Calculated properties

1. amorphous HfO2, Ge substituting for Hf, averaged over sites: HSE06 (remark: this method failed its lab check; a learned potential made the glass) (+1/0) level relative to the valence band maximum 0.83 eV, donor ionization energy (+1/0) 4.79 eV, acceptor ionization energy (0/-1) 3.97 eV, (0/-1) level's depth below the conduction band minimum 1.64 eV, (-1/-2) level relative to the valence band maximum 2.85 eV, (-1/-2) level's depth below the conduction band minimum 2.76 eV
2. Cs2NiPo2 (Immm): r2SCAN a 4.010 Å, lattice parameter b 8.632 Å, cell length c 11.58 Å, crystallographic density Dx 6.150 g/cm³, mean distance to the closest neighbouring atom 3.148 Å, minimum nearest-neighbour distance 2.650 Å
3. La4O4BrCl3 (P4mm): r2SCAN enthalpy of formation -3.5 eV/atom
4. RaPoO3 (P2_1/m): r2SCAN+rVV10 CBM effective mass 1.40 mₑ
5. Na3LaNd2S6 (C2/m): r2SCAN+rVV10 main component Vzz of the EFG tensor at La 4.32 ×10²¹ V/m², quadrupole asymmetry parameter for lanthanum 0.06, modulus of the lanthanum nuclear quadrupole coupling e²Qq/h 21.5 MHz, highest-frequency La NQR line 4.60 MHz
6. NbRhTe5 (Cmcm): r2SCAN+rVV10 sliding barrier ΔE_slide 3.54 meV/Å², energy barrier for interlayer sliding at the more resistant gap if two exist 3.54 meV/Å²
7. Ir2HfAl (I4/mmm): r2SCAN real part of the dielectric function at 633 nm 14, imaginary dielectric function ε2(633 nm) 11
8. YScW2N6 (C2/c), T = 600 K: r2SCAN single-grain lattice thermal conductivity κl (a axis, 100 nm grain) 2.8 W m-1 K-1, single-grain lattice thermal conductivity κl (b axis, 100 nm grain) 2.2 W m-1 K-1, c-axis lattice thermal conductivity of a single 100 nm grain 4.0 W m-1 K-1